DFT results

With r2SCAN+rVV10, we obtain for BaAgAuSb₂ (I4̄m2, #119) a calculated band-gap energy of 0.00 eV. With HSE06, we obtain for CsKCoCl₄ (P2₁/m, #11) a calculated band-gap energy of 4.66 eV.